Simulation summary

Compound; Space group; Theory; Volume of the unit cell [Å³]; Number of formula units Z
Sr2AgInP2H2; P21/m; r²SCAN; 316.6; 2